Crystal  Space group  Functional  Maximum hole effective mass over all directions [mₑ]  Valence band DOS mass [mₑ]  Valence band effective density of states Nv at 300 K [per cm³]
Cu2HgSnTeS3  Cm, monoclinic  HSE06+SOC  3.1  0.72  1.5e+19